Calculated properties

When amorphous GaSbTeSe (atomic ratio Ga:Sb:Te:Se = 20:21:10:49) is calculated with r²SCAN with HSE06's shift (remark: a learned potential made the glass; this method failed a lab check: Tauc gap, between like materials), the computed Tauc gap is 1.444 eV.